Ru2 Te5 (Pbcn) by r2SCAN+rVV10 → cell volume 660.2 Å³, number of formula units Z 4